Simulation summary

Compound & Space group & Theory & CIELAB lightness L* & CIE a* & CIE 1976 b* coordinate & Chroma in the CIE L*a*b* colour space \\
\hline
La4As3Te & Pmmm & r2SCAN+rVV10 & 63 & 0.00 & -1 & 1 \\
La$_{2}$Au$_{2}$Zn & P4/mbm, no. 127 & DFT (r2SCAN) & 77 & 4 & 14 & 15 \\
Sb$_{3}$Te$_{2}$S$_{8}$ & C2/m, no. 12 & r2SCAN+rVV10 & 70 & 2 & -1 & 2 \\
Y$_{2}$Ni$_{3}$PdGe$_{4}$ & P-4m2, no. 115 & DFT (r2SCAN) & 74 & 4 & 5 & 6 \\
La$_{2}$Mg$_{4}$CuAg & Amm2, no. 38 & DFT (r2SCAN) & 86 & -1 & 1 & 2 \\
ZrRh$_{5}$Al$_{4}$ & P4/mmm, no. 123 & DFT (r2SCAN) & 76 & 5 & 4 & 6 \\
ScRu3C & Pm-3m & DFT (r2SCAN) & 75 & 0.00 & -7 & 7 \\
BaPdZrSe3 & P21/m & r2SCAN+rVV10 & 65 & -1 & 3 & 3 \\
TiTa4W5 & P4/mmm & DFT (r2SCAN) & 75 & 3 & 0.00 & 3 \\
CeAu3Al7 & R-3c, #167 & DFT (r2SCAN) & 80 & 0.00 & 1 & 1 \\
YPdSi2 & Cmcm & DFT (r2SCAN) & 76 & -2 & 5 & 5 \\
Ta$_{2}$IrTe$_{6}$ & C2/m, no. 12 & r2SCAN+rVV10 & 64 & 1 & -4 & 4 \\
Cu$_{2}$PdAlSe$_{4}$ & I-42m, no. 121 & DFT (r2SCAN) & 55 & 45 & 39 & 60 \\
Ni$_{5}$RhZn$_{4}$ & P4/mmm, no. 123 & DFT (r2SCAN) & 84 & 0.00 & 10 & 10 \\
ScFeBC & P4/nmm, no. 129 & DFT (r2SCAN) & 74 & 1 & 0.00 & 1 \\
Mg2Pd8Bi & C2/m & DFT (r2SCAN) & 81 & 0.00 & 4 & 4 \\